graphite (carbon) [P63/mmc]; rev-vdW-DF2; unit cell volume 34.83 Å³; number of atoms in the cell 4; volume per atom 8.707 Å³
Nb13V2O15 [P4/mmm]; r²SCAN; unit cell volume 367.2 Å³; number of formula units Z 1; volume per atom 12.24 Å³
zinc-blende SiGe; r²SCAN+rVV10; conventional cell volume 170.3 Å³; number of formula units Z 4
YSbO3 [P21/c]; r²SCAN; volume of the unit cell (Z = 4) 335.4 Å³
Ni3Ti-type HfPt3; r²SCAN; cell volume V 257.4 Å³; number of atoms in the cell 16
Hf2ZrN [C2]; r²SCAN; conventional cell volume 283.0 Å³; number of atoms in the cell 16
rhombohedral Tl3AsS3 [R3m]; PBEsol; unit cell volume (hexagonal axes, 21 atoms) 539.0 Å³
molybdite (molybdenum trioxide); r²SCAN+U; unit cell volume 195.2 Å³; number of atoms in the cell 16
orthorhombic InGa2Y2ScN6 [Amm2]; r²SCAN; conventional cell volume 341.0 Å³; number of formula units Z 2; volume per atom 14.21 Å³
orthorhombic Ba3Tb2P4S16 [Pbcn]; revPBE+D3; unit cell volume (Z = 4) 2390 Å³; volume per atom 23.90 Å³
YHf3O [Pm-3m]; r²SCAN; volume of the unit cell (Z = 1) 96.70 Å³
vacancy-ordered double perovskite K2TiCl6 [Fm-3m]; HSE06; cell volume 988.3 Å³; number of formula units Z 4
SnSi3 [P3m1]; PET-OMAD-S (machine-learned potential); cell volume 93.00 Å³; number of formula units Z 1
triclinic C11H24Cl6Al2Te2 [P-1]; rVV10; volume of the unit cell (Z = 2) 1160 Å³
α-BiB3O6 [C2]; optB88-vdW; volume of the conventional unit cell (Z = 2) 225.4 Å³
tetragonal TaNi [P4/nmm]; r²SCAN; unit cell volume 57.01 Å³; number of formula units Z 2; volume per atom 14.25 Å³
hexagonal Ti4InAlN2 [P-6m2]; PBE; unit-cell volume 111.1 Å³; number of formula units Z 1; volume per atom 13.89 Å³
Ti3Si2B2 [P-6m2]; r²SCAN; unit-cell volume (Z = 1) 86.87 Å³; volume per atom 12.41 Å³
cubic Y3BiS6 [Ia-3]; r²SCAN; volume of the unit cell (Z = 8) 2097 Å³
rhombohedral NiPtO3 [R-3]; PBEsol; unit cell volume (hexagonal axes) 309.7 Å³; number of formula units Z 6; volume per atom 10.32 Å³
tetragonal CaCu2Ag2 [I4/mmm]; MS-B86bl; unit cell volume 188.8 Å³; number of formula units Z 2
tetragonal RuNiCuAl [P4mm]; SevenNet-0 (machine-learned potential) (remark: doubtful: it relaxed to a cell whose proportions differ from the given one's by over 8%); volume of the conventional unit cell (4 atoms) 50.20 Å³; volume per atom 12.55 Å³
monoclinic Li2SnTe3 [C2/m]; r²SCAN+rVV10; conventional cell volume 638.6 Å³; number of atoms in the cell 24; volume per atom 26.61 Å³
trigonal Ti7N8 [P-3m1]; r²SCAN; cell volume (Z = 1) 143.7 Å³; volume per atom 9.580 Å³